First-principles data

hexagonal Pt2In (P63/mmc, hexagonal) by HSE06 => density of states within about 0.2 eV of the Fermi level 0.212 states/eV per atom
two-layer Mg3Si4O10(OH)2 by r2SCAN+rVV10 => work of separation 0.248 J/m², shear stiffness 21.9 GPa/nm, gap between the layers' outermost nuclei 2.668 Å
orthorhombic Sr2Si2O5(OH)2·H2O (Fdd2, orthorhombic) by r2SCAN => mean Bader basin volume (Sr) 16.9 Å³, mean Bader basin volume (H) 1.5 Å³, mean Bader basin volume (Si) 2.8 Å³, mean Bader basin volume (O) 17.2 Å³
hexagonal MnPdGe (P-62m, hexagonal) by r2SCAN => states at the Fermi level 0.41 per eV per atom
monoclinic SrIn2I8 (C2/m, monoclinic) by r2SCAN+rVV10 => quadrupole coupling size (In) 94.3 MHz, highest NQR line (In) 15.3 MHz
orthorhombic Pd5PtAg6 (Immm, orthorhombic) by r2SCAN => electrons per atom (filled shells, Pd 4d) 9.5, band centre from the Fermi level (filled shells, Pd 4d) -2.01 eV, electrons per atom (filled shells, Pt 5d) 9.2, band centre from the Fermi level (filled shells, Pt 5d) -2.23 eV, electrons per atom (filled shells, Ag 4d) 9.8, band centre from the Fermi level (filled shells, Ag 4d) -4.34 eV
Sb2Te3/WSi2N4 van der Waals heterostructure by r2SCAN+rVV10 => binding energy 16.37 meV/Å², spacing 3.541 Å, interface dipole 0.144 eV
hexagonal YRh3Cu2 (P6/mmm, hexagonal) by PBEsol => density of states within about 0.4 eV of the Fermi level 0.936 states/eV per atom